{"compound": "Ni6AlSi", "space_group": "P4/mmm, no. 123", "method": "hybrid DFT (HSE06)", "remark": "doubtful", "mean atomic volume [A^3/atom]": 11}
{"compound": "Zn2CoWO6", "space_group": "R3, no. 146", "method": "r²SCAN+U", "one-dimensional rms displacement of Zn atoms at 0 K [Å]": 0.047, "one-dimensional rms displacement of Co atoms at 0 K [Å]": 0.041, "one-dimensional rms displacement of W atoms at 0 K [Å]": 0.028, "one-dimensional rms displacement of O atoms at 0 K [Å]": 0.056}